Computed values

- C10H8MnN6O4S2 [P-1]: r²SCAN+rVV10 exfoliation energy 22.6 meV/Å², exfoliation energy 49 meV/atom, exfoliation energy without relaxing the layer 29.6 meV/Å², layer ionisation energy 5.00 eV
- Y₂MgAg₃ [P3̄m1, No. 164]: r²SCAN field gradient Vzz (Mg) 0.01 ×10²¹ V/m²